First-principles data

ZrNiAs2 [P4/nmm]; DFT (r2SCAN); unit cell volume (8 atoms) 130.2 Å³
SnSe [P2_1/m]; r²SCAN+rVV10; conventional cell volume (Z = 2) 107.2 Å³